DFT-r2SCAN run on As1 Ge1 P1 Zn1 (#24), (110)-oriented surface, ZnGeAs2-terminated, with ZnGeP2 beneath, from the bulk band edges finished: surface electron affinity χ = 4.01 eV
DFT-r2SCAN run on Lu5Ga3 (P63/mcm) finished: atomic volume = 23.8 Å³ per atom
r²SCAN+rVV10 with HSE06 band edges run on 2D heterostructure HfS3/SnS (remark: this method failed a lab check: barrier for holes) finished: VBO (SnS − HfS3) = 1.37 eV
DFT-r2SCAN run on As2 Ba2 N1 Ru2 (#12) finished: superconducting Tc (mu* = 0.10) = 1.9 K, superconducting Tc (mu* = 0.16) = 0.48 K
DFT-r2SCAN run on Ca1 Pd4 Si2 (#136) finished: CIE L* = 82, a* (CIELAB colour) = 3, b* = 6, chroma C* = 6
DFT-r2SCAN run on Zn2SiO5 (Imm2) finished: εs = 5.6
PET-OMat-S (machine-learned potential) run on Mg2PdAl (P63/mmc) finished: G_Hill = 42.99 GPa, VRH-averaged elastic modulus E = 108.4 GPa, c11 = 146.3 GPa, c12 = 64.40 GPa, c13 = 39.14 GPa, c33 = 113.6 GPa
DFT-r2SCAN run on ordered Cd0.4Zn0.6Se (#119) finished: enthalpy of formation = -0.80 eV atom⁻¹
r²SCAN+rVV10 run on Sb1 Sn5 Te4 (#139) finished: modulus of elasticity in shear = 26.0 GPa, modulus of elasticity in tension = 66.1 GPa, Poisson's ratio σ = 0.27, ρ_calc = 6.59 g/cm^3, modulus of hydrostatic compression = 47.9 GPa, A^U = 2.9
DFT-r2SCAN run on Cu1 Na1 Se1 (#129) finished: energy separation between the two highest valence bands = 0.00 eV
r²SCAN+U run on Mn1 O4 Te1 (#14) finished: incompressibility = 146 GPa
DFT-HSE06 run on Ga2 Ni1 Rh3 (#164) finished: enthalpy of formation = -0.79 eV atom⁻¹
r²SCAN with HSE06 band edges run on Al1 N1 O2 Zn2 (#36), C replacing O (C_O), chemical potentials set by the host's decomposition products (remark: further charges may be stable) finished: energy of defect formation with the Fermi level at the gap centre = 5.06 eV
DFT-r2SCAN run on H6 Ru1 Yb2 (#225), T = 300 K finished: cutoff frequency for 50% of the phonon heat transport = 57 1/cm, cutoff frequency for 90% of the phonon heat transport = 103 1/cm
r²SCAN+D3(BJ)-ATM run on Na3AgBr3I (Cm) (remark: doubtful: it includes the strain energy of another functional's geometry) finished: mixing energy relative to Ag4Br3I and Na4Br3I in the I-42m structure = 3.368 meV/atom
DFT-r2SCAN run on Al4 Au3 Pt1 Y2 (#115) finished: ratio of absorption cross-section to particle volume for a small sphere suspended in water at wavelengths of 400 to 700 nm = 25 μm²/μm³, ratio of absorption cross-section to particle volume for a small sphere suspended in water at wavelengths of 700 to 1350 nm = 5.4 μm²/μm³
SCAN run on Ca2H3Br (P-3m1) finished: calculated minimum direct band gap = 2.552 eV
r²SCAN+U run on F6 Rb1 V1 Zn1 (#74) finished: energy above hull (E_hull) = 16 meV/atom, ρ_calc = 3.78 g/cm^3
r²SCAN+rVV10 run on Ge1 Na2 Te4 U1 (#10) finished: valence-band effective DOS at room temperature = 9.5e+19 cm^-3, spacing between the uppermost valence band and the next one of like spin = 0.36 eV, energy spacing ΔE between the α- and β-spin valence-band tops = 0.26 eV
DFT-r2SCAN run on KPaVO5 (C2/c) finished: avg. Bader vol. (K) = 19.5 Å^3, avg. Bader vol. (Pa) = 16.1 Å^3, avg. Bader vol. (V) = 8.7 Å^3, avg. Bader vol. (O) = 17.5 Å^3
DFT-r2SCAN run on Al3 Hf3 Ir2 Rh1 (#189) finished: mean net atomic charge of Hf from Bader analysis = 1.70 e, mean net atomic charge of Rh from Bader analysis = -3.41 e, mean net atomic charge of Ir from Bader analysis = -3.14 e, mean net atomic charge of Al from Bader analysis = 1.54 e
HSE06 + SOC run on P2 Pd1 Si3 (#1), electron transport finished: (S²σ/τ)_max at room temperature = 9.2 ×10¹⁰ W/(m K² s), (S²σ/τ)_max at T = 600 K = 28 ×10¹⁰ W/(m K² s)
PET-OMAD-S (machine-learned potential) run on In5N2PAs2 (R3m), +2.4% biaxial strain in the (0001) plane, other dimensions held finished: frequency of the lowest Γ-point optical mode (negative values denote imaginary frequencies) = 34.08 1/cm
DFT (LDA) run on HP3-silicon disulfide, 1.5 GPa finished: hole effective mass mh* harmonically averaged over directions = 1.012 mₑ